First-principles data

scheelite-type UGeO4 | r2SCAN+U shifted to the HSE06 gap | refractive index in the long-wavelength limit 2.03 | electronic contribution to the dielectric constant 4.11 | index of refraction at 589 nm 2.08 | Δn (long-wavelength limit) 0.034 | birefringence (λ = 589 nm) 0.054 | constringence 25
FePSe (P2_1/c, No. 14) | DFT-HSE06 | calculated smallest valence-to-conduction band separation at the same k-point 2.16 eV
Ba2InRhO6 (Fm-3m, No. 225) | DFT-r2SCAN | optical absorption per unit volume of a small spherical particle in water between 400 and 700 nm 8.8 μm²/μm³ | optical absorption per unit volume of a small spherical particle in water between 700 and 1350 nm 4.2 μm²/μm³
Ge0.40625Si0.59375/Si interface, (001) orientation, at the in-plane lattice constant of Si0.75Ge0.25 | HSE06+SOC | CBO (Si relative to Ge0.40625Si0.59375) -0.296 eV | VBO (Ge0.40625Si0.59375 relative to Si) 0.306 eV | calculated energy gap of Ge0.40625Si0.59375 0.951 eV | calculated energy gap of Si 0.961 eV
Mn5Cr4O12 (P-1, No. 2) | r2SCAN+U | electron DOS effective mass 5.5 mₑ | Nc at room temperature 3.2e+20 per cm³ | splitting between the lowest CB and the next like-spin CB 0.01 eV | absolute energy difference between the majority- and minority-spin conduction band edges 1.39 eV | hole effective mass mh* 3.6 mₑ | hole DOS effective mass 2.7 mₑ
Y4ScS5 (I4/mmm, No. 139) | DFT-r2SCAN | intensity reflection coefficient at 450 nm 39 % | intensity reflection coefficient at 550 nm 73 % | intensity reflection coefficient at 633 nm 83 % | intensity reflection coefficient at 650 nm 85 %
Y4Ru2Rh (R-3m) | DFT-r2SCAN | ε′(633 nm) -4.5 | imaginary permittivity ε″ at 633 nm 16
Fe5Si2B (I4/mcm, No. 140) | DFT-r2SCAN | highest magnetic moment on any atom 2.36 μB | Js 0.00 T | magnitude of the spin polarization at the Fermi level 0.00 % | energy by which FM order is favored over the best competing order -5 meV per magnetic atom
C22H24O16Pr2 (P-1, No. 2) | r2SCAN+rVV10 (remark: 4f levels left out) | hull distance 113 meV atom⁻¹ | density 2.12 g/cc
FeGaTeO6 (P-31c, No. 163), T = 600 K | r2SCAN+U | median phonon mean free path for heat conduction 18 nm | median group velocity vg of the heat carriers 3.6 km s⁻¹ | median τ of heat-carrying phonons 4.3 ps
ScRhPt2 (P4/mmm, No. 123), -1% strain applied along the [100] axis | PET-OMat-S (machine-learned potential) | lowest Γ-point phonon frequency excluding acoustic modes (imaginary reported as negative) 116.5 cm-1
Mn0.25Fe0.75CoP (Pnma), random alloy | DFT-r2SCAN | V/N 10.9 A^3/atom